Computed values

| crystal | symmetry | theory | remark | result |
|---|---|---|---|---|
| PbSnSSe | R-3m | r²SCAN+rVV10 | - | unit cell volume (hexagonal axes) 636.1 Å³; number of formula units Z 6 |
| Hf2Pd2Ag2InAl | P-4m2 | DFT (r2SCAN) | - | cell volume V 140.3 Å³; number of formula units Z 1 |
| Rb2NaSbI6 | P4/mmm | WC | - | unit cell volume 435.4 Å³; number of formula units Z 1; volume per atom 43.54 Å³ |
| Sc6IrAu5 | Cmmm | DFT (r2SCAN) | - | conventional cell volume (Z = 2) 453.8 Å³; volume per atom 18.91 Å³ |
| Ta2AlC MAX phase | P63/mmc | r²SCAN-L | - | volume of the conventional unit cell 114.6 Å³; number of formula units Z 2 |
| TaO2I | Cmcm | r²SCAN+D4 | - | volume of the unit cell (16 atoms) 309.0 Å³ |
| κ-Fe3AlC | - | DFT (r2SCAN) | doubtful | unit-cell volume 54.53 Å³; number of formula units Z 1 |
| H2TaNbO6 | R-3 | MACE-MPA-0 (machine-learned potential) | - | volume of the conventional unit cell (hexagonal axes) 278.7 Å³; number of formula units Z 3 |
| BiMoSbSe5 | P-1 | r²SCAN+rVV10 | - | unit-cell volume (Z = 8) 1640 Å³ |
| Nb6BiSb | Pm-3 | DFT (PBEsol) | - | cell volume V 146.4 Å³; number of atoms in the cell 8; volume per atom 18.30 Å³ |
| Ba3Ge4 | Cmmm | PET-MAD-S 1.6 (machine-learned potential) | - | volume of the unit cell (Z = 8) 1755 Å³ |
| A15 V3Si | - | DFT (r2SCAN) | - | volume of the conventional unit cell 102.3 Å³; number of atoms in the cell 8 |
| NaCl-type CsF | - | DFT (r2SCAN) | - | volume of the unit cell (8 atoms) 217.5 Å³ |
| CoPtPd2Si4 | Pm | DFT (PBE) | - | cell volume V (Z = 1) 114.1 Å³; volume per atom 14.27 Å³ |
| CdSnAsSb | Cm | DFT (r2SCAN) | - | cell volume V (Z = 2) 253.4 Å³ |
| LaCoC | P21/c | PET-OMat-S (machine-learned potential) | - | unit cell volume 187.1 Å³; number of formula units Z 4; volume per atom 15.59 Å³ |
| BPSe4 | I222 | r²SCAN+rVV10 | - | volume of the conventional unit cell (Z = 2) 301.2 Å³ |
| VNbO4 | Imm2 | DFT (PBEsol) | - | unit cell volume (Z = 2) 210.3 Å³; volume per atom 17.53 Å³ |
| FeIn2SiSe6 | P2_1 | r²SCAN+rVV10 | - | volume of the unit cell 531.4 Å³; number of formula units Z 2; volume per atom 26.57 Å³ |
| alpha-CO | - | r²SCAN+D3(BJ) | - | conventional cell volume 158.9 Å³; number of formula units Z 4; volume per atom 19.86 Å³ |
| PbSiC2 | P6_3mc | DFT (PBEsol) | - | unit-cell volume 111.6 Å³; number of formula units Z 2 |
| tetragonal InTe | I4/mcm | DFT (PBE) | - | unit cell volume (16 atoms) 542.5 Å³; volume per atom 33.91 Å³ |
| TiSn2TaSe6S2 | Pm | rev-vdW-DF2 | - | volume of the unit cell 290.5 Å³; number of formula units Z 1 |
| MnS2 | Pa-3 | MACE-MPA-0 (machine-learned potential) | - | unit-cell volume (Z = 4) 164.2 Å³; volume per atom 13.68 Å³ |